Simulation summary

- chalcopyrite As2SiZn: r²SCAN volume 21.5 Å³ per atom
- spinel CdHo2S4: r2SCAN+rVV10 volume 24.7 Å³ per atom
- Zr4V5 intermetallic (space group I4/mmm): GGA-PBEsol volume 16.9 Å³ per atom
- CrPt6Cu intermetallic (space group Fm-3m), at 4 GPa: PET-OMat-S (machine-learned potential) volume 14.5 Å³ per atom